Simulation summary

When Ag2Br13 (space group P-1) is calculated with r2SCAN+rVV10, the density of electronic states at ε<sub>F</sub> is 0.32 per eV per atom.

When TiVPt<sub>2</sub> (space group P4/mmm, no. 123) is calculated with r2SCAN, the density of electronic states at ε<sub>F</sub> is 0.51 per eV per atom.

We ran r2SCAN on MgZrNi4 (space group F-43m) and found that its density of electronic states at ε<sub>F</sub> is 0.49 per eV per atom.

We ran r2SCAN on Ba3Ag2Sn3 (space group Cmcm) and found that its density of electronic states at ε<sub>F</sub> is 0.67 per eV per atom.

When W<sub>5</sub>CrIr<sub>6</sub> (space group Immm, no. 71) is calculated with r2SCAN, the density of electronic states at ε<sub>F</sub> is 0.44 per eV per atom.

When YNpAs<sub>2</sub> (space group P4/mmm, no. 123) is calculated with r2SCAN, the density of electronic states at ε<sub>F</sub> is 0.17 per eV per atom.

When Ba<sub>2</sub>Au<sub>4</sub>Ga<sub>3</sub>Al (space group P-4m2, no. 115) is calculated with r2SCAN, the density of electronic states at ε<sub>F</sub> is 0.52 per eV per atom.

When In<sub>4</sub>AsSe<sub>3</sub> (space group I4/mmm, no. 139) is calculated with r2SCAN+rVV10, the density of electronic states at ε<sub>F</sub> is 0.33 per eV per atom.

When La6Zn2C (space group P21/c) is calculated with r2SCAN, the density of electronic states at ε<sub>F</sub> is 0.76 per eV per atom.

When CuSbTeO6 (space group P-31c) is calculated with r2SCAN+U, the density of electronic states at ε<sub>F</sub> is 0.051 per eV per atom.

When La10Ge3P3 (space group P-62m) is calculated with r2SCAN, the density of electronic states at ε<sub>F</sub> is 0.98 per eV per atom.

When MgPd<sub>3</sub>Au<sub>3</sub> (space group P6<sub>3</sub>/m, no. 176) is calculated with r2SCAN, the density of electronic states at ε<sub>F</sub> is 0.31 per eV per atom.

We ran r2SCAN on Zr<sub>3</sub>O<sub>2</sub> (space group R-3c, no. 167) and found that its density of electronic states at ε<sub>F</sub> is 0.16 per eV per atom.

We ran r2SCAN on YPtGa2 (space group Cmcm) and found that its density of electronic states at ε<sub>F</sub> is 0.35 per eV per atom.

When Ti<sub>3</sub>ZnC (space group Pm-3m, no. 221) is calculated with r2SCAN, the density of electronic states at ε<sub>F</sub> is 0.59 per eV per atom.

When Y<sub>3</sub>MnPt<sub>12</sub> (space group P4/mmm, no. 123) is calculated with r2SCAN, the density of electronic states at ε<sub>F</sub> is 0.80 per eV per atom.